First-principles data

compound & space group & system & theory & remark & energy of formation [eV per atom] \\
\hline
BaCoNpO5 & No. 15 & - & r2SCAN+U & - & -2.7 \\
Au7Si & No. 225 & - & GGA-PBEsol & - & 0.1 \\
Mn4PtNi & Cmmm & - & DFT-LDA & doubtful: it includes the strain energy of another functional's geometry & 0.0 \\
SnBiSe3 & P21/m & - & rev-vdW-DF2 & - & -0.4 \\
BaSn3O4 & No. 190 & - & r²SCAN & - & -1.9 \\
Cu2ZnAsS4 & I-42m & - & HSE & - & -0.3 \\
Bi2Re3O12 & No. 41 & - & r²SCAN & - & -1.7 \\
Rh6Ni5 & P-1 & - & MACE-MPA-0 (machine-learned potential) & - & 0.0 \\
Ca2NiPdO6 & No. 148 & R-3-ordered, unlike-pair fraction 0% & r²SCAN & - & -1.7 \\
ordered In0.25Al0.75As0.25Sb0.75 & No. 160 & - & SevenNet-l3i5 (machine-learned potential) & - & -0.2 \\
zirconium digermanide & No. 63 & - & r²SCAN & - & -0.6 \\
TaRuAl & No. 74 & - & rev-vdW-DF2 & doubtful: it includes the strain energy of another functional's geometry & -0.3 \\
Li3CuBeS3 & No. 8 & - & r²SCAN & - & -1.1 \\
K2TlInO4 & No. 166 & - & r²SCAN & - & -1.5 \\
Rh2AgB & P-3m1 & - & r²SCAN & - & -0.2 \\
SnGe3Si10 & R3m & - & GGA-PBEsol & - & 0.0 \\
Y3NiHfN5 & No. 12 & - & r²SCAN & - & -1.6 \\
BaAgIn2 & No. 160 & - & r2SCAN+SOC & - & -0.4 \\
Zr4PtGa & P4/mcc & - & r²SCAN & - & -0.7 \\
gold(III) selenide & No. 15 & - & r2SCAN+rVV10 & - & 0.0 \\
K2Li3I5 & C2/m & - & LAK & doubtful: it includes the strain energy of another functional's geometry & -1.6 \\
Y2Sc3Ni3 & No. 57 & - & r²SCAN & - & -0.3 \\
Hf3Sb & No. 82 & - & r²SCAN & - & -0.4 \\
SrAu2Ga & Pnma & - & r²SCAN & - & -0.7 \\
BaNiFe10TcO19 & No. 186 & - & r²SCAN & - & -1.8 \\
KGaI4 & No. 14 & - & r2SCAN+rVV10 & - & -1.0 \\
LaY2Sn & No. 123 & - & GGA-PBEsol & - & -0.4 \\
ordered Hg0.375Mg0.625S0.875Se0.125 & No. 156 & - & r²SCAN & - & -1.1 \\
Ac2MgVO6 & No. 148 & - & r2SCAN+U & - & -3.4 \\
LuNbN2 & No. 194 & - & r²SCAN & - & -1.7 \\
Au2Al3Si5 & No. 11 & - & r²SCAN & - & -0.2 \\
ScFe4Al & F-43m & - & r²SCAN & - & -0.1 \\